First-principles data

Ba₃Si₆N₂O₁₂ [P-3, trigonal] / DFT-PBEsol / cell volume 314.2 Å³ / number of formula units Z 1
C₂₂H₁₈Br₄O₄ [C2/m, monoclinic] / r²SCAN+rVV10 / conventional cell volume (Z = 2) 1038 Å³